ordered AlSb₀.₅As₀.₅ in Pmn2₁ (2:2 superlattice) was studied in GGA-PBE, where its mean bond length at the As site for 4-fold coordination equals 2.511 Å.